Simulation summary

* Nb9Rh26Pd9 [Cm]: PBEsol total magnetic moment 0.00 μB/formula unit
* 3R-zirconium dichloride: rev-vdW-DF2 magnetic moment per formula unit 0.00 μB
* polar orthorhombic hafnium oxide [Pca2<sub>1</sub>, orthorhombic]: r2SCAN net magnetic moment 0.00 μB/formula unit
* ZnBe<sub>2</sub>P<sub>6</sub> [P-1, triclinic]: r2SCAN total spin moment 0.00 μB/formula unit
* W<sub>4</sub>Mg<sub>4</sub>La<sub>5</sub>NaO<sub>24</sub> [Cm, monoclinic]: r2SCAN+rVV10 net magnetic moment per formula unit 0.00 μB
* Ni<sub>7</sub>Nb<sub>6</sub> μ phase: r2SCAN (remark: the magnetic order is undecided) net magnetic moment 0.00 μB/formula unit
* TmSrF<sub>5</sub> [C2/c, monoclinic]: r2SCAN (remark: 4f moments left out) net magnetic moment per formula unit 0.00 μB
* EuPt5InP2 [P4/mmm, #123]: r2SCAN total spin moment per formula unit 0.00 μB
* Sn<sub>3</sub>FeMn<sub>2</sub> [Cmmm, orthorhombic]: HSE06 (remark: other calculations of this phase find no net moment) total magnetic moment 10.18 μB per formula unit
* W8CoCuSi2 [P422]: revPBE net moment 0.49 μB/formula unit
* FeNaCs<sub>2</sub>Br<sub>6</sub> [Fm-3m, cubic]: mBEEF (remark: not the ground state) total magnetic moment 5.0 μB per formula unit
* Zn<sub>15</sub>Li<sub>17</sub>N<sub>16</sub> [Cmm2, orthorhombic]: r2SCAN net moment 0.00 μB/formula unit